Simulation summary

1. Zr10RhSnSb4 in I422: DFT (r2SCAN) mean atoms-in-molecules (AIM) basin volume for Zr 17.6 Å³, mean atoms-in-molecules (AIM) basin volume for Rh 24.9 Å³, mean atoms-in-molecules (AIM) basin volume for Sn 25.6 Å³, mean atoms-in-molecules (AIM) basin volume for Sb 30.6 Å³
2. Mg3Pd2Zn2Ga4 in P-3m1: DFT (r2SCAN) real part of the dielectric function at 633 nm -10, optical dielectric constant (imaginary part, 633 nm) 13
3. TiV3C in Pnma: DFT (r2SCAN) volume per atom 12.0 A^3/atom
4. SrPdSn3 in I4mm, (001) facet, outermost layer Sr, subsurface Sn: DFT (r2SCAN) vacuum work function 2.49 eV
5. NaInGaI3 in P2_1/m: r²SCAN+rVV10 Ga–Ga nearest-neighbor distance 2.79 Å, minimum gallium–iodine bond distance d_min 2.83 Å, minimum sodium–iodine bond distance d_min 3.10 Å, minimum indium–gallium bond distance d_min 3.29 Å
6. C6H10Cl4N4Pd in P-1, at 1.5 GPa: HSE06+BSE energy of the lowest optically active exciton 2.879 eV
7. LiNbO3-type zinc tin trioxide in R3c, neutral Zn vacancy (V_Zn), under zinc-rich conditions: DFT (r2SCAN) defect formation enthalpy ΔH_f 6.44 eV
8. cobalt monoselenide in R-3m, sheet, 2-layer slab: DFT (LDA) vacuum work function 4.64 eV